Computed values

With DFT-HSE06, we obtain for tetragonal In4K (space group I4/mmm) (remark: without LO-TO splitting) a top zone-centre optical mode of 163 1/cm. Calculations on tetragonal Al2Ga2InN5 (space group I-4m2) with DFT-PBEsol (remark: without LO-TO splitting) yield a top zone-centre optical mode of 744 1/cm.